LaSi on top of GaSb(110) / r²SCAN with HSE06 band edges (remark: this method failed a lab check: a barrier's change between two contacts on one III–V crystal; this method failed a lab check: a barrier's change between two nitrides or other such compounds on Si or Ge) / electron Schottky barrier 0.268 eV / hole Schottky barrier 0.270 eV
interfacial Ge occupying the Ga site at the Pt(001)/GaAs(001) contact, 1.56 x 10^14 cm^-2 / r2SCAN (remark: an idealized interface; this method failed its lab check on Si and Ge) / n-type Schottky barrier height 0.60 eV / φB,p 0.36 eV